Within HSE, Tc(CO)3(OH)·H2O [No. 82] is found to have a calculated smallest direct band-gap energy E_g,dir of 4.20 eV and a bandgap calculated with spin–orbit coupling (SOC) of 4.17 eV.
Within r2SCAN+rVV10, the (100) surface of Cd3TeS2 [Fdd2] (ending in Cd over CdTeS2) is found to have a mean in-plane tensile surface stress of 0.2 N/m.
Hf(AsO4)F [No. 12] was studied in r²SCAN, where its Fröhlich binding energy for holes equals 541 meV and its electron polaron binding energy (Fröhlich model) equals 240 meV.
Within r²SCAN, Sc6SnSe5 [C2/m] is found to have an average interband ε₂ between 800 and 2500 nm of 5.8.
Cd_Pd in Ba2SrPd [No. 71] (20% Cd-doped) was studied in optB88-vdW, where its density of electronic states g(E) within roughly 0.4 eV on either side of the Fermi level equals 0.851 states/eV per atom.
O on N's site in InGa2N3 [Cmc21] (site 4a at 0 0.19 0.59) was studied in r2SCAN with HSE06 band edges, where its donor level (+1/0) above E_v equals 2.15 eV and its donor level (+1/0) below E_c equals 0.02 eV.
Within r2SCAN with HSE06 band edges, F on S's site in Zn5SeS4 [I-4m2] (site 4f at 0 0.5 0.05, in the growth that favours it most) is found to have a formation energy with the Fermi level at midgap of 1.03 eV.
NiIr2Sn4 [No. 166] was studied in r²SCAN, where its bare plasma frequency ω_pl equals 5.11 eV, its v_F,rms equals 6.93 ×10⁵ m/s, its product of electrical resistivity ρ and carrier mean free path λ equals 14.1 ×10⁻¹⁶ Ω m², its ω_p,min equals 2.67 eV, its highest plasma frequency ω_p in any direction equals 5.96 eV and its product of resistivity and electron mean free path along the most favourable axis equals 10.3 ×10⁻¹⁶ Ω m².
Within r2SCAN+U+rVV10, Tl2CrCl5 [No. 123] is found to have a Tl 6s orbital occupancy per atom of 2.0, a centre of gravity of the occupied Tl 6s states with respect to the top of the valence band of -2.84 eV, a Tl 6p orbital occupancy per atom of 0.7, a Cr 3d orbital occupancy per atom of 4.5, a centre of gravity of the occupied Cr 3d states with respect to the top of the valence band of -2.40 eV and a Cl 3p orbital occupancy per atom of 5.4.
Within r2SCAN+U, MnAsO4 [P21/c] is found to have a mean Bader charge on manganese atoms of 1.91 e, a mean Bader charge on arsenic atoms of 2.87 e and a mean Bader charge on oxygen atoms of -1.19 e.
Within r²SCAN, Pd2Ge3 [No. 62] is found to have a L* of 81, a CIE a* of 0.00, a b* of 1 and a chroma C* of 1.
Mg4NbPt5 [No. 123] was studied in r²SCAN, where its worst-axis resistivity scaling figure of merit ρ_0 × λ equals 14.7 ×10⁻¹⁶ Ω m².
Within MACE-MPA-0 (machine-learned potential), In2Ti2O7 [No. 12] (biaxial ε_∥ = -1%, (001) plane) is found to have a strain energy per atom of 1.764 meV/atom and a mean in-plane normal stress in the tension-positive convention of -2.013 GPa.
I-42d ZnSnAs2(100) on F-43m BeSe(100) was studied in r2SCAN+rVV10, where its work of separation per unit area equals 0.86 J m⁻², its shortest nearest-neighbor distance across the interface equals 2.21 Å and its interface dipole equals -1.10 eV.
Within r²SCAN, ScRu2Al [No. 123] is found to have an imaginary part of the interband dielectric function at 0.5 eV of 54, an imaginary part of the interband dielectric function at 0.75 eV of 23, an imaginary part of the interband dielectric function at 1 eV of 20, an imaginary part of the interband dielectric function at 1.25 eV of 17, an imaginary part of the interband dielectric function at 1.5 eV of 12 and an imaginary part of the interband dielectric function at 2 eV of 7.0.
Within r²SCAN, GdTa3O9 [No. 12] is found to have an electron density-of-states effective mass of 1.1 m_e, an effective density of states in the conduction band at 300 K of 3.1e+19 per cm³, an energy distance to the next-lowest conduction band with the same spin orientation of 0.38 eV, an effective hole mass of 1.7 m_e, an effective hole mass for density of states calculations of 2.6 m_e and an effective density of states at the valence band edge at 300 K of 1e+20 per cm³.
Within r2SCAN+rVV10, P63/mmc BaNiO3(10-10) on P-3m1 SrMg2Sb2(0001) is found to have a work of separation per unit area of 1.02 J m⁻², a shortest nearest-neighbor distance across the interface of 2.02 Å and an interface dipole of -1.59 eV.
Within HSE, anatase TiO2 [No. 141] ([001], [110] shear strain component = +1.5%) is found to have a calculated min. direct gap of 4.022 eV, a strain energy per atom of 0.419 meV/atom and a shear stress of 0.787 GPa. In experiments on unstrained TiO2 (anatase, I41/amd), the smallest direct gap is 3.5 eV.
Ba3U2PuO9 [No. 8] was studied in r2SCAN+U shifted to the HSE06 gap, where its refractive index at 589 nm for light polarized along b equals 2.32, its refractive index for 589 nm light polarised at an angle of 13° to the a-axis equals 2.34 and its refractive index (589 nm, 13° from c) equals 2.38.
Ba2TeO5 [C2/c] was studied in r²SCAN (remark: elastically unstable), where its single-crystal elastic constant C46 equals 15.0 GPa.
CrPdAu2 [No. 123] was studied in GGA-PBEsol, where its density of electronic states g(E) within roughly 0.4 eV on either side of the Fermi level equals 0.670 states/eV per atom, its spin polarisation of the electronic states near the Fermi level equals 80.34 %, its Voigt–Reuss–Hill shear modulus equals 52.88 GPa, its VRH-averaged elastic modulus E equals 143.9 GPa, its C11 equals 220.6 GPa and its C12 equals 139.8 GPa.
Ag2RaSiS4 [No. 121] was studied in r²SCAN, where its heat of formation equals -1.06 eV/atom.
Within r²SCAN, Ce2Mn2C3 [No. 12] is found to have a worst-axis resistivity scaling figure of merit ρ_0 × λ of 80.9 ×10⁻¹⁶ Ω m².
Ga2S2Te [No. 109] was studied in r2SCAN+D3(BJ)-ATM, where its orientationally averaged electronic relative permittivity ε_r,∞ equals 5.832, its isotropically averaged refractive index n(λ → ∞) equals 2.415 and its optical birefringence (extraordinary minus ordinary) equals -0.082.
Within r²SCAN, an AlBa/amorphous SiO2 stack (remark: a learned potential made the glass) is found to have an eWF of 2.73 eV, a Φ_m,vac (separated metal slab) of 2.26 eV and an unrelaxed work of separation of 2.21 J m⁻².
Within r²SCAN, Hf3Pd4Bi2Sb2 [No. 121] (calculated at 600 K) is found to have a lattice thermal conductivity along the a axis within a single 100 nm grain of 1.9 W m⁻¹ K⁻¹, a lattice thermal conductivity κ_L of an individual 100 nm crystallite along the b axis of 1.9 W m⁻¹ K⁻¹ and an intragranular κ_lat along the c axis (grain size 100 nm) of 1.7 W m⁻¹ K⁻¹.
C [Fd-3m] (+3% biaxial strain in the (110) plane) was studied in LDA, where its orientationally averaged electronic relative permittivity ε_r,∞ equals 5.911 and its isotropically averaged refractive index n(λ → ∞) equals 2.431. In experiments on unstrained C (diamond, Fd-3m), the electronic permittivity is 5.7 (square of refractive index) and the refractive index is 2.41 (red light).
Within PET-OMat-S+D3(BJ) (machine-learned potential), SnH4 [C2/c] (at 2 GPa) is found to have a minimum optical phonon frequency ω_min at the Γ point (imaginary modes negative) of 54.17 cm-1.
Within HSEsol, Ru3CoAl4 [No. 139] (biaxial ε_∥ = +1.5%, (110) plane) is found to have a density of electronic states g(E) within roughly 0.2 eV on either side of the Fermi level of 0.378 states/eV per atom.
S_N in Ti3O3N2 [No. 8] (at (0.82, 0, 0.06), Wyckoff 2a) was studied in DD-RSH-CAM (remark: further charges may be stable), where its donor level (+1/0) above E_v equals 3.22 eV.
YGaCO [No. 166] (fixed YAlCO cell) was studied in HSE, where its calculated min. direct gap equals 2.596 eV.
Within r²SCAN, Fe2IrGa [No. 216] is found to have a magnitude of the Ir spin magnetic moment with spin-orbit coupling of 0.38 μB and a net spin magnetic moment including spin–orbit interaction of 5.72 μB per formula unit.